Computed values

According to r²SCAN, the point defect Cl_i in ZnLa2O4 (Pnma, orthorhombic) has a relaxation volume Ω_rel of an interstitial chlorine atom of 12.6 Å^3 and a ΔM_tot of the cell on adding one Cl atom of 1 μ_B.